Computed values

- CaScSe2 in P4/mmm: PBEsol θD from elastic constants 366.8 K